DFT (PBEsol) predicts that a neutral F vacancy (site 3 of 3) in a sheet of MgSb2F8 (33-atom cell) has a total magnetic moment per cell of 1 μ_B and a largest local magnetic moment (spin contribution) of 0.118 μ_B.
r2SCAN+rVV10 gives Zn substituting for In in InAl3PAs3 (Pmm2) (1 in 4) (remark: doubtful: the moment doesn't fit the electron count, so bands are partly filled on this k-mesh) a total magnetic moment per cell of 0.642 μ_B and a largest local magnetic moment (spin contribution) of 0.071 μ_B.